Calculations on F on the O site (F_O) in orthorhombic perovskite BaTiO₃ (Wyckoff position 4e at (0.5, 0.24, 0.27)) with HSE06 (remark: further charges may be stable; By its imaginary polar vibration the perfect crystal would distort at 0 K, and these numbers are for the undistorted form) yield a zero-phonon line (ZPL) for hole capture at q = 0 of 3.29 eV, an E_rel (h⁺ capture at q = 0) of 0.72 eV, a mean phonon energy ħω for hole capture at q = 0 of 84 meV, a HR factor S, lower limit (h⁺ capture, charge state 0) of 8.5, a classical barrier height E_b for nonradiative h⁺ capture at q = 0 of 2.30 eV and a luminescence band maximum for radiative capture of a hole by the defect with charge 0 of 2.57 eV.

Calculations on Dy on the Rb site (Dy_Rb) in NaCl-type RbH with r²SCAN+rVV10 with HSE06 band edges (remark: further charges may be stable) yield a zero-phonon line (ZPL) for hole capture at q = +1 of 2.67 eV, an E_rel (h⁺ capture at q = +1) of 0.48 eV, a mean phonon energy ħω for hole capture at q = +1 of 101 meV, a classical barrier height E_b for nonradiative h⁺ capture at q = +1 of 2.49 eV, a luminescence band maximum for radiative capture of a hole by the defect with charge +1 of 2.19 eV and a photoluminescence linewidth at 300 K for recombination of a valence-band hole with the defect in charge state +1 of 0.53 eV.

With r²SCAN with HSE06 band edges, we obtain for Nb on the Hf site (Nb_Hf) in orthorhombic-II HfO₂ (remark: further charges may be stable) a zero-phonon line (ZPL) for hole capture at q = 0 of 3.68 eV, an E_rel (h⁺ capture at q = 0) of 0.94 eV, a mean phonon energy ħω for hole capture at q = 0 of 61 meV, a HR factor S, lower limit (h⁺ capture, charge state 0) of 15.4, a classical barrier height E_b for nonradiative h⁺ capture at q = 0 of 2.01 eV and a luminescence band maximum for radiative capture of a hole by the defect with charge 0 of 2.74 eV.

Calculations on a Ca-on-Al antisite (Ca_Al) in Ca₂Al₂O₅ (space group No. 69) (8g (0.32, 0, 0)) with r²SCAN with HSE06 band edges (remark: further charges may be stable) yield a ZPL position for electron capture by a center of charge 0 of 3.85 eV, a relaxation energy E_rel (electron capture, initial charge 0) of 1.51 eV, an average vibrational quantum for electron capture by a centre of charge 0 of 66 meV, a Huang–Rhys factor (lower bound) for electron capture in the 0 charge state of 22.7, a classical barrier height E_b for radiationless electron capture at defect charge 0 of 0.91 eV and an emission maximum assuming radiative electron capture by a center of charge 0 of 2.34 eV.

With r²SCAN with HSE06 band edges, we obtain for a F-site vacancy (V_F) in Mg₂(SeO₃)F₂ (space group No. 62) (remark: further charges may be stable) a zero-phonon line (ZPL) for hole capture at q = 0 of 4.97 eV, an E_rel (h⁺ capture at q = 0) of 1.48 eV, a mean phonon energy ħω for hole capture at q = 0 of 52 meV, a HR factor S, lower limit (h⁺ capture, charge state 0) of 28.4, a classical barrier height E_b for nonradiative h⁺ capture at q = 0 of 2.05 eV and a luminescence band maximum for radiative capture of a hole by the defect with charge 0 of 3.49 eV.

With r²SCAN with HSE06 band edges, we obtain for a N-site vacancy (V_N) in YAl₃N₄ (space group No. 8) (Wyckoff position 2a (0.57, 0, 0.27)) (remark: further charges may be stable) a ZPL position for electron capture by a center of charge +2 of 2.13 eV, a relaxation energy E_rel (electron capture, initial charge +2) of 0.82 eV, an average vibrational quantum for electron capture by a centre of charge +2 of 47 meV, a Huang–Rhys factor (lower bound) for electron capture in the +2 charge state of 17.4, a classical barrier height E_b for radiationless electron capture at defect charge +2 of 0.52 eV and an emission maximum assuming radiative electron capture by a center of charge +2 of 1.31 eV.

With r²SCAN with HSE06 band edges, we obtain for Ti on the Ta site (Ti_Ta) in M'-YTaO₄ (space group No. 13) (remark: further charges may be stable) a ZPL position for electron capture by a center of charge 0 of 4.64 eV, a relaxation energy E_rel (electron capture, initial charge 0) of 1.10 eV, an average vibrational quantum for electron capture by a centre of charge 0 of 56 meV, a Huang–Rhys factor (lower bound) for electron capture in the 0 charge state of 19.6, a classical barrier height E_b for radiationless electron capture at defect charge 0 of 2.86 eV and an emission maximum assuming radiative electron capture by a center of charge 0 of 3.54 eV.

Calculations on Fe on the C site (Fe_C) in beta-SiC with r²SCAN with HSE06 band edges yield a zero-phonon line (ZPL) for hole capture at q = 0 of 1.74 eV, an E_rel (h⁺ capture at q = 0) of 0.39 eV, a mean phonon energy ħω for hole capture at q = 0 of 74 meV, a HR factor S, lower limit (h⁺ capture, charge state 0) of 5.2, a classical barrier height E_b for nonradiative h⁺ capture at q = 0 of 1.19 eV and a luminescence band maximum for radiative capture of a hole by the defect with charge 0 of 1.36 eV.